We ran PET-MAD on the (001) surface of TaWB2 [Pmmn] and found that its machine learning force field (MLFF) energy of nondissociative N2 adsorption at MLFF-relaxed geometries is -0.74 eV.